Calculated properties

Co₇Fe₈Pd (space group #221) by DFT-r2SCAN → unit cell volume (Z = 1) 188.2 Å³
BaCaO₆Ru₂ (space group #123) by DFT-PBE → unit cell volume 126.3 Å³, number of formula units Z 1
ZrOHI (space group R-3m) by HSE06+D3(BJ) → unit cell volume (hexagonal axes, 24 atoms) 360.2 Å³
F₈ORe₂ (space group #12) by r2SCAN+rVV10 → unit cell volume (Z = 2) 307.8 Å³